{"formula": "cerium monosilicide", "sg": "Pnma", "xc": "MACE-MPA-0 (a learned potential that was trained on PBE), at its own relaxed structure and not DFT's", "unit cell volume (8 atoms) [Å³]": 184.2}
{"formula": "Ta19O20", "sg": "Cmmm", "xc": "r²SCAN", "unit cell volume (Z = 2) [Å³]": 966.4, "volume per atom [Å³]": 12.39}